Computed values

Formula, Symmetry, Theory, Elastic constant (C11) [GPa], Elastic constant (C12) [GPa], Elastic constant (C13) [GPa], Elastic constant (C22) [GPa], Elastic constant (C23) [GPa], Elastic constant (C33) [GPa]
Sn2Co3CuS8, No. 44, r2SCAN meta-GGA, 151, 44.9, 55.7, 173, 68.1, 146